{"compound": "AgLa3S7Si", "space_group": "P6_3, hexagonal", "method": "r2SCAN", "volume of the conventional unit cell (24 atoms) [Å³]": 555.1, "volume per atom [Å³]": 23.13}
{"compound": "thallium gold iodide (TlAuI3)", "space_group": "C2/m, monoclinic", "method": "r²SCAN+rVV10", "volume of the conventional unit cell (Z = 4) [Å³]": 752.6}
{"compound": "vanadium selenide (V2Se5)", "space_group": "I4/mmm, tetragonal", "method": "PBEsol", "volume of the conventional unit cell (Z = 2) [Å³]": 468.5}
{"compound": "Br6Cs2Ge", "space_group": "Fm-3m, cubic", "method": "HSE06", "volume of the conventional unit cell [Å³]": 1329, "number of atoms in the cell": 36, "volume per atom [Å³]": 36.92}
{"compound": "thallium mercury tin telluride (Tl2HgSnTe4)", "space_group": "I-42m, tetragonal", "method": "r²SCAN+rVV10", "volume of the conventional unit cell (16 atoms) [Å³]": 520.8}
{"compound": "B2Ba2KNaO6", "space_group": "C2/m, monoclinic", "method": "r2SCAN", "volume of the conventional unit cell [Å³]": 348.0, "number of formula units Z": 2}
{"compound": "rubidium potassium niobium oxide (Rb2KNbO4)", "space_group": "I-42m, tetragonal", "method": "HSE06", "volume of the conventional unit cell (16 atoms) [Å³]": 379.8}
{"compound": "barium niobium cobalt arsenide (BaNb2Co2As4)", "space_group": "Amm2, orthorhombic", "method": "r2SCAN", "volume of the conventional unit cell [Å³]": 373.0, "number of formula units Z": 2}
{"compound": "Ti3WAl2", "space_group": "P4/mmm", "method": "HSE06", "volume of the conventional unit cell (Z = 1) [Å³]": 96.03}
{"compound": "Hf3AlP", "space_group": "Cmcm", "method": "HSE06", "volume of the conventional unit cell [Å³]": 396.0, "number of atoms in the cell": 20}
{"compound": "scandium boride (Sc2B)", "space_group": "P-3m1, trigonal", "method": "LDA", "volume of the conventional unit cell [Å³]": 59.05, "number of formula units Z": 1}
{"compound": "NbAsS", "space_group": "Immm", "method": "r2SCAN", "volume of the conventional unit cell (12 atoms) [Å³]": 211.3}
{"compound": "MoSe2Te2Zr", "space_group": "P-3m1, trigonal", "method": "rev-vdW-DF2", "volume of the conventional unit cell [Å³]": 145.1, "number of formula units Z": 1}
{"compound": "BiSb3SSeTe4", "space_group": "Cm", "method": "SevenNet-0+D3(BJ) (machine-learned potential)", "volume of the conventional unit cell (Z = 2) [Å³]": 596.8}
{"compound": "Gd3B2O6F3", "space_group": "C2/c", "method": "PBE+U", "volume of the conventional unit cell [Å³]": 667.5, "number of formula units Z": 4}
{"compound": "AlB2N2P", "space_group": "P3m1, trigonal", "method": "r2SCAN", "volume of the conventional unit cell (6 atoms) [Å³]": 57.36}
{"compound": "intermetallic Ti2WNi", "space_group": "Fm-3m, cubic", "method": "r²SCAN+rVV10", "volume of the conventional unit cell (16 atoms) [Å³]": 231.4}
{"compound": "Y6AsPSe4", "space_group": "C2/m", "method": "r2SCAN", "volume of the conventional unit cell (Z = 2) [Å³]": 573.7}
{"compound": "scandium indium gallium nitride (Sc2InGaN4)", "space_group": "Pm, monoclinic", "method": "WC", "volume of the conventional unit cell [Å³]": 111.0, "number of formula units Z": 1, "volume per atom [Å³]": 13.88}
{"compound": "Ti2MoPd", "space_group": "Fm-3m", "method": "PBEsol", "volume of the conventional unit cell [Å³]": 240.4, "number of atoms in the cell": 16, "volume per atom [Å³]": 15.03}
{"compound": "C2N2", "space_group": "Pbca, orthorhombic", "method": "HSE06+D3", "volume of the conventional unit cell (16 atoms) [Å³]": 278.9, "volume per atom [Å³]": 17.43}
{"compound": "cesium lead tin iodide (Cs2PbSnI6)", "space_group": "P4/m, tetragonal", "method": "PET-OMat-S (machine-learned potential)", "volume of the conventional unit cell (Z = 1) [Å³]": 497.5}
{"compound": "Ga2MnOS3", "space_group": "P1, triclinic", "method": "r2SCAN", "volume of the conventional unit cell [Å³]": 137.6, "number of formula units Z": 1, "volume per atom [Å³]": 19.65}
{"compound": "K4Fe3BO8", "space_group": "Cc", "method": "r²SCAN+U", "volume of the conventional unit cell [Å³]": 903.7, "number of formula units Z": 4, "volume per atom [Å³]": 14.12}